compound  method  remark  result
Im-3m Ta(100) on Fm-3m MgO(100)  r2SCAN+rVV10  this method failed a lab check: work of separation  work of separation 0.907 J/m^2
MgTe2O5(001) [Pbcn]/ZrO2(001) [P42/nmc] interface  r2SCAN+rVV10  -  work of separation 0.39 J/m^2; shortest nearest-neighbor distance across the interface 2.20 Å; potential step due to the interface dipole -1.72 eV